DFT results

PBEsol run on orthorhombic Au₄Al intermetallic (Cmmm, No. 65) finished: conventional cell volume (Z = 2) = 176.8 Å³, volume per atom = 17.68 Å³
r2SCAN run on K3CaNp2O9 (P-3m1) finished: conventional cell volume (15 atoms) = 233.2 Å³
PET-MAD-S 1.6 (machine-learned potential) run on orthorhombic WCrNi intermetallic (Imma, No. 74) finished: conventional cell volume (12 atoms) = 148.7 Å³
r2SCAN run on cubic CsTlNaYCl₆ (F-43m, No. 216) finished: conventional cell volume (40 atoms) = 1200 Å³, volume per atom = 30.00 Å³
HSEsol run on Sr2YTaO6 (P21/c) finished: conventional cell volume = 274.0 Å³, number of formula units Z = 2
PET-OMat-S (machine-learned potential) run on rhombohedral In₃Al₂NP₄ (R3m, No. 160) finished: conventional cell volume (hexagonal axes, Z = 3) = 659.9 Å³
r2SCAN+rVV10 run on trigonal Pb₂(BO₃)Br (P321, No. 150) finished: conventional cell volume (Z = 1) = 142.2 Å³
PBEsol run on trigonal ZrNb₃C₂N₂ (P3m1, No. 156) finished: conventional cell volume (Z = 1) = 88.19 Å³, volume per atom = 11.02 Å³
PBEsol run on rhombohedral RbIrS₂ (rubidium iridium sulfide) (R3m, No. 160) finished: conventional cell volume (hexagonal axes) = 247.9 Å³, number of formula units Z = 3, volume per atom = 20.66 Å³
r2SCAN run on tetragonal Ti₄TaW₃Al₂ intermetallic (P4mm, No. 99) finished: conventional cell volume (10 atoms) = 162.6 Å³
r2SCAN run on orthorhombic Ti₄WC₄N (Cmcm, No. 63) finished: conventional cell volume (120 atoms) = 1198 Å³
r2SCAN+D3 run on Cs2CdGe3S8 (P212121) finished: conventional cell volume (56 atoms) = 1581 Å³